PdSnSe [Pca21] was studied in DFT-r2SCAN, where its states at the Fermi level per eV per atom of its element (Pd 4d) equals 0.030, its states at the Fermi level per eV per atom of its element (Sn 5s) equals 0.009, its states at the Fermi level per eV per atom of its element (Sn 5p) equals 0.035 and its states at the Fermi level per eV per atom of its element (Se 4p) equals 0.063.
BiGaMg [Pnma] was studied in r2SCAN+rVV10, where its states at the Fermi level per eV per atom of its element (Ga 4s) equals 0.045, its states at the Fermi level per eV per atom of its element (Ga 4p) equals 0.24, its states at the Fermi level per eV per atom of its element (Bi 6s) equals 0.049 and its states at the Fermi level per eV per atom of its element (Bi 6p) equals 0.096.
LaMgAg4In2 [R-3m] was studied in DFT-r2SCAN, where its states at the Fermi level per eV per atom of its element (La 5d) equals 1.30, its states at the Fermi level per eV per atom of its element (La 4f) equals 0.089, its states at the Fermi level per eV per atom of its element (Ag 4d) equals 0.061, its states at the Fermi level per eV per atom of its element (In 5s) equals 0.039 and its states at the Fermi level per eV per atom of its element (In 5p) equals 0.71.
TeY$_7$ [Cmcm] was studied in DFT-r2SCAN, where its states at the Fermi level per eV per atom of its element (Y 4d) equals 0.72, its states at the Fermi level per eV per atom of its element (Te 5s) equals 0.009 and its states at the Fermi level per eV per atom of its element (Te 5p) equals 0.049.
Within DFT-r2SCAN, RhSc$_6$Sn$_2$ [P$\bar{6}$2m] is found to have a states at the Fermi level per eV per atom of its element (Sc 3d) of 0.75, a states at the Fermi level per eV per atom of its element (Rh 4d) of 0.20, a states at the Fermi level per eV per atom of its element (Sn 5s) of 0.011 and a states at the Fermi level per eV per atom of its element (Sn 5p) of 0.24.
CuScTe$_2$ [P2/m] was studied in r2SCAN+rVV10, where its states at the Fermi level per eV per atom of its element (Cu 3d) equals 0.005, its states at the Fermi level per eV per atom of its element (Sc 3d) equals 0.017, its states at the Fermi level per eV per atom of its element (Te 5s) equals 0.00 and its states at the Fermi level per eV per atom of its element (Te 5p) equals 0.010.
Within DFT-r2SCAN, VRhPt6 [P4/mmm] is found to have a states at the Fermi level per eV per atom of its element (V 3d) of 1.68, a states at the Fermi level per eV per atom of its element (Rh 4d) of 1.87 and a states at the Fermi level per eV per atom of its element (Pt 5d) of 1.07.
Within DFT-r2SCAN, GeLa$_2$Sn$_5$ [I4mm] is found to have a states at the Fermi level per eV per atom of its element (La 5d) of 0.31, a states at the Fermi level per eV per atom of its element (La 4f) of 0.18, a states at the Fermi level per eV per atom of its element (Sn 5s) of 0.045, a states at the Fermi level per eV per atom of its element (Sn 5p) of 0.32, a states at the Fermi level per eV per atom of its element (Ge 4s) of 0.032 and a states at the Fermi level per eV per atom of its element (Ge 4p) of 0.31.
Within DFT-r2SCAN, Ge$_4$La$_2$PtRh [Amm2] is found to have a states at the Fermi level per eV per atom of its element (La 5d) of 0.51, a states at the Fermi level per eV per atom of its element (La 4f) of 0.090, a states at the Fermi level per eV per atom of its element (Rh 4d) of 0.41, a states at the Fermi level per eV per atom of its element (Pt 5d) of 0.22, a states at the Fermi level per eV per atom of its element (Ge 4s) of 0.049 and a states at the Fermi level per eV per atom of its element (Ge 4p) of 0.31.
Within DFT-r2SCAN, AuPd$_3$Ti [P$\bar{1}$] is found to have a states at the Fermi level per eV per atom of its element (Ti 3d) of 1.03, a states at the Fermi level per eV per atom of its element (Pd 4d) of 0.20 and a states at the Fermi level per eV per atom of its element (Au 5d) of 0.079.
Within DFT-r2SCAN, Cu$_4$GaP$_{10}$ [R3m] is found to have a states at the Fermi level per eV per atom of its element (Cu 3d) of 0.28, a states at the Fermi level per eV per atom of its element (Ga 4s) of 0.011, a states at the Fermi level per eV per atom of its element (Ga 4p) of 0.045 and a states at the Fermi level per eV per atom of its element (P 3p) of 0.27.
Au$_6$Bi$_2$Si [Fm$\bar{3}$m] was studied in DFT-r2SCAN, where its states at the Fermi level per eV per atom of its element (Au 5d) equals 0.10, its states at the Fermi level per eV per atom of its element (Si 3p) equals 0.38, its states at the Fermi level per eV per atom of its element (Bi 6s) equals 0.007 and its states at the Fermi level per eV per atom of its element (Bi 6p) equals 0.71.
Within r2SCAN+rVV10, BCl$_4$La$_4$ [C2/m] is found to have a states at the Fermi level per eV per atom of its element (La 5d) of 0.74, a states at the Fermi level per eV per atom of its element (La 4f) of 0.089, a states at the Fermi level per eV per atom of its element (B 2p) of 0.16 and a states at the Fermi level per eV per atom of its element (Cl 3p) of 0.038.
IrNi$_5$Te$_{12}$ [C2/m] was studied in r2SCAN+rVV10, where its states at the Fermi level per eV per atom of its element (Ni 3d) equals 0.43, its states at the Fermi level per eV per atom of its element (Ir 5d) equals 0.27, its states at the Fermi level per eV per atom of its element (Te 5s) equals 0.015 and its states at the Fermi level per eV per atom of its element (Te 5p) equals 0.45.
Within DFT-r2SCAN, MgCu2Al [Fm-3m] is found to have a states at the Fermi level per eV per atom of its element (Cu 3d) of 0.060 and a states at the Fermi level per eV per atom of its element (Al 3p) of 0.39.
Within DFT-r2SCAN, AuHfSc [C2/m] is found to have a states at the Fermi level per eV per atom of its element (Sc 3d) of 0.85, a states at the Fermi level per eV per atom of its element (Hf 5d) of 0.78 and a states at the Fermi level per eV per atom of its element (Au 5d) of 0.10.
Within DFT-r2SCAN, Ca6Ga2Sb [Immm] is found to have a states at the Fermi level per eV per atom of its element (Ca 3d) of 0.37, a states at the Fermi level per eV per atom of its element (Ga 4s) of 0.026, a states at the Fermi level per eV per atom of its element (Ga 4p) of 0.53, a states at the Fermi level per eV per atom of its element (Sb 5s) of 0.016 and a states at the Fermi level per eV per atom of its element (Sb 5p) of 0.14.
K2SnBi [Pbcm] was studied in r2SCAN+rVV10, where its states at the Fermi level per eV per atom of its element (Sn 5s) equals 0.040, its states at the Fermi level per eV per atom of its element (Sn 5p) equals 0.37, its states at the Fermi level per eV per atom of its element (Bi 6s) equals 0.009 and its states at the Fermi level per eV per atom of its element (Bi 6p) equals 0.14.
AgCu3V4O12 [Im-3] was studied in DFT-r2SCAN, where its states at the Fermi level per eV per atom of its element (Ag 4d) equals 0.037, its states at the Fermi level per eV per atom of its element (Cu 3d) equals 0.26, its states at the Fermi level per eV per atom of its element (V 3d) equals 0.82 and its states at the Fermi level per eV per atom of its element (O 2p) equals 0.071.
Rh$_2$Sc$_2$Zr$_3$ [C2/m] was studied in DFT-r2SCAN, where its states at the Fermi level per eV per atom of its element (Sc 3d) equals 1.06, its states at the Fermi level per eV per atom of its element (Zr 4d) equals 1.10 and its states at the Fermi level per eV per atom of its element (Rh 4d) equals 0.37.
Ti3CoNi2 [P-3m1] was studied in DFT-r2SCAN, where its states at the Fermi level per eV per atom of its element (Ti 3d) equals 1.19, its states at the Fermi level per eV per atom of its element (Co 3d) equals 0.29 and its states at the Fermi level per eV per atom of its element (Ni 3d) equals 0.70.
Within DFT-r2SCAN, Rh$_7$Ru$_5$ [Cmmm] is found to have a states at the Fermi level per eV per atom of its element (Ru 4d) of 0.96 and a states at the Fermi level per eV per atom of its element (Rh 4d) of 0.77.
Within DFT-r2SCAN, CdO$_6$PtSb [P$\bar{3}$1c] is found to have a states at the Fermi level per eV per atom of its element (Cd 4d) of 0.037, a states at the Fermi level per eV per atom of its element (Pt 5d) of 1.16, a states at the Fermi level per eV per atom of its element (Sb 5s) of 0.010, a states at the Fermi level per eV per atom of its element (Sb 5p) of 0.036 and a states at the Fermi level per eV per atom of its element (O 2p) of 0.40.
HfSc$_3$Y [Pmma] was studied in DFT-r2SCAN, where its states at the Fermi level per eV per atom of its element (Y 4d) equals 0.97, its states at the Fermi level per eV per atom of its element (Sc 3d) equals 1.06 and its states at the Fermi level per eV per atom of its element (Hf 5d) equals 1.16.
Within DFT-r2SCAN, Mn5Co6Si [Immm] is found to have a states at the Fermi level per eV per atom of its element (Mn 3d) of 0.51, a states at the Fermi level per eV per atom of its element (Co 3d) of 0.46 and a states at the Fermi level per eV per atom of its element (Si 3p) of 0.10.
Ga$_2$La$_5$Sn$_5$ [C2/m] was studied in DFT-r2SCAN, where its states at the Fermi level per eV per atom of its element (La 5d) equals 0.63, its states at the Fermi level per eV per atom of its element (La 4f) equals 0.073, its states at the Fermi level per eV per atom of its element (Ga 4s) equals 0.049, its states at the Fermi level per eV per atom of its element (Ga 4p) equals 0.18, its states at the Fermi level per eV per atom of its element (Sn 5s) equals 0.039 and its states at the Fermi level per eV per atom of its element (Sn 5p) equals 0.25.
Within DFT-r2SCAN, GeLaZn$_3$ [Cmcm] is found to have a states at the Fermi level per eV per atom of its element (La 5d) of 0.62, a states at the Fermi level per eV per atom of its element (La 4f) of 0.097, a states at the Fermi level per eV per atom of its element (Zn 3d) of 0.008, a states at the Fermi level per eV per atom of its element (Ge 4s) of 0.022 and a states at the Fermi level per eV per atom of its element (Ge 4p) of 0.22.
Within r2SCAN+rVV10, GaSnSe2 [I4/mcm] is found to have a states at the Fermi level per eV per atom of its element (Ga 4s) of 0.17, a states at the Fermi level per eV per atom of its element (Ga 4p) of 0.065, a states at the Fermi level per eV per atom of its element (Sn 5s) of 0.063, a states at the Fermi level per eV per atom of its element (Sn 5p) of 0.55 and a states at the Fermi level per eV per atom of its element (Se 4p) of 0.094.
Ti6FeAl2 [P-62m] was studied in DFT-r2SCAN, where its states at the Fermi level per eV per atom of its element (Ti 3d) equals 1.10, its states at the Fermi level per eV per atom of its element (Fe 3d) equals 0.58 and its states at the Fermi level per eV per atom of its element (Al 3p) equals 0.25.
Within DFT-r2SCAN, AlCuPd$_3$ [Cmcm] is found to have a states at the Fermi level per eV per atom of its element (Pd 4d) of 0.19, a states at the Fermi level per eV per atom of its element (Cu 3d) of 0.12 and a states at the Fermi level per eV per atom of its element (Al 3p) of 0.30.
Within DFT-r2SCAN, Ga$_3$InPt$_2$Sc$_2$ [Cm] is found to have a states at the Fermi level per eV per atom of its element (Sc 3d) of 0.66, a states at the Fermi level per eV per atom of its element (Pt 5d) of 0.16, a states at the Fermi level per eV per atom of its element (In 5s) of 0.019, a states at the Fermi level per eV per atom of its element (In 5p) of 0.22, a states at the Fermi level per eV per atom of its element (Ga 4s) of 0.022 and a states at the Fermi level per eV per atom of its element (Ga 4p) of 0.23.
Within r2SCAN+U+rVV10, Br$_3$HgV [P$\bar{1}$] is found to have a states at the Fermi level per eV per atom of its element (Hg 5d) of 0.001, a states at the Fermi level per eV per atom of its element (V 3d) of 0.85 and a states at the Fermi level per eV per atom of its element (Br 4p) of 0.058.